First-principles data

## AlBeOs2V4 (Pm, No. 6)
r2SCAN results
conventional cell volume: 102.6 Å³
number of formula units Z: 1
volume per atom: 12.83 Å³

## Sc8Ni5Ga3 (Pm-3m)
PBEsol results
conventional cell volume: 262.1 Å³
number of formula units Z: 1

## ZrVAg (P4/nmm)
PBEsol results
conventional cell volume: 103.4 Å³
number of atoms in the cell: 6

## Sb3Se2 (R-3m, No. 166)
PET-OMat-S (machine-learned potential) results
conventional cell volume (hexagonal axes, 15 atoms): 422.8 Å³
volume per atom: 28.19 Å³

## Ca3NiMnO6 (R-3c)
r2SCAN results
remark: not the ground state
conventional cell volume (hexagonal axes, Z = 6): 757.7 Å³
volume per atom: 11.48 Å³

## CrP4Si4 (P1, No. 1)
r2SCAN results
conventional cell volume (9 atoms): 154.1 Å³

## VMnPt4Al2 (P4mm)
PET-OMat-S (machine-learned potential) results
conventional cell volume: 117.5 Å³
number of atoms in the cell: 8
volume per atom: 14.69 Å³

## Li2TiS3 (Fddd)
r2SCAN results
conventional cell volume: 1570 Å³
number of formula units Z: 16

## Pd2As3N (P21)
PBEsol results
conventional cell volume (Z = 2): 189.4 Å³

## AuBiCa (F-43m, No. 216)
LDA results
conventional cell volume (12 atoms): 309.6 Å³

## Ga2IrTi5 (I4/mmm, No. 139)
MS-B86bl results
conventional cell volume (16 atoms): 248.9 Å³

## β-GeS2 (P2_1/c, No. 14)
LAK results
conventional cell volume: 1315 Å³
number of formula units Z: 16

## C2LaMo2 (I4/mmm, No. 139)
r2SCAN results
conventional cell volume: 151.7 Å³
number of formula units Z: 2
volume per atom: 15.17 Å³

## BrCl2Fe (Pnnm, No. 58)
r²SCAN+U+rVV10 results
conventional cell volume (16 atoms): 366.2 Å³

## Ni6GaSi (P4/mmm)
LDA results
conventional cell volume (Z = 1): 83.01 Å³

## Ca2MoO4 (Pbca, No. 61)
HSE06 results
conventional cell volume (Z = 4): 366.0 Å³

## As2Cu3K3 (R-3m, No. 166)
LDA results
conventional cell volume (hexagonal axes, Z = 3): 537.4 Å³

## CGaTa2 (R-3m, No. 166)
PBEsol results
conventional cell volume (hexagonal axes, Z = 3): 170.0 Å³

## F2NaSe2 (C2/m, No. 12)
PBEsol results
conventional cell volume: 183.1 Å³
number of formula units Z: 2

## FeGa4Mn4Ni4Ru3 (P-43m, No. 215)
r2SCAN results
conventional cell volume: 199.8 Å³
number of atoms in the cell: 16

## Ba2LaNbO6 (C2/m, No. 12)
HSE06 results
conventional cell volume (Z = 2): 320.3 Å³

## Au2GdMn (Fm-3m, No. 225)
r2SCAN results
conventional cell volume: 328.0 Å³
number of atoms in the cell: 16
volume per atom: 20.50 Å³

## AuBSe2 (I-42d, No. 122)
HSE06 results
conventional cell volume: 301.4 Å³
number of formula units Z: 4
volume per atom: 18.84 Å³

## Sc3SeTe2 (P-3m1, No. 164)
vdW-DF3-opt2 results
conventional cell volume: 139.7 Å³
number of formula units Z: 1